Computed values

Calculations on Ba2PuO2(PO4)2 (C2/m, no. 12) with hybrid DFT (HSE06) yield a calculated least direct gap of 3.12 eV. With hybrid DFT (HSE06), we obtain for delafossite CuTaN2 (R-3m, no. 166) an electronic permittivity of 10.1, a refractive index of 3.17, a birefringence of 0.452, a reflectance below the gap of 0.271 and an electronic polarisability of 8.87 Å³ per formula unit. With DFT (r2SCAN), we obtain for Ca4Bi6O13 (Amm2) a mean phonon frequency (Ca) of 216 cm-1, a mean phonon frequency (Bi) of 111 cm-1 and a mean phonon frequency (O) of 353 cm-1. With DFT (r2SCAN), we obtain for La3BiO3 (Pnnm, no. 58) a formation energy of -3.04 eV per atom.